Computed values

PBE predicts that AlGa3O6 (Cm) has a unit cell volume of 212.0 Å³ and a number of atoms in the cell of 20.

PET-OMAD-S (machine-learned potential) predicts that As$_{2}$Ga$_{3}$P (Pmm2) has a unit cell volume (Z = 2) of 261.6 Å³ and a volume per atom of 21.80 Å³.